Task: estimate the r2SCAN+rVV10 result for Au₂Sb [P2₁/m, monoclinic].
Answer: magnetic moment 0.00 μB/formula unit

Task: estimate the GGA-PBE result for La₃Ni₂CuZn₁₂ [P6̄2m, hexagonal].
Answer: magnetic moment 0.00 μB/formula unit

Q: What does r2SCAN+rVV10 give for CsRbTeO₃ [P3̄m1, trigonal]?
A: The magnetic moment is 0.00 μB/formula unit.

Q: What does r2SCAN meta-GGA give for YIrC₂ [Amm2, orthorhombic]?
A: The magnetic moment is 0.00 μB/formula unit.

Q: What does BEEF-vdW give for UGa2 [P6/mmm] (remark: doubtful: the cell's symmetry or starting geometry may have kept it from a lower structure; other calculations of this phase find no net moment)?
A: The magnetic moment is 2.70 μB/formula unit.

Q: What does r2SCAN meta-GGA give for Heusler Ni₂MnGe [Fm3̄m, cubic]?
A: The magnetic moment is 4.34 μB/formula unit.

Task: estimate the GGA-PBEsol result for Ba₆SrBi₃F₈ [P4/mmm, tetragonal].
Answer: magnetic moment 0.00 μB/formula unit

Q: What does HSEsol give for Nb₂TiCrN₄ [P2/m, monoclinic]?
A: The magnetic moment is 0.00 μB/formula unit.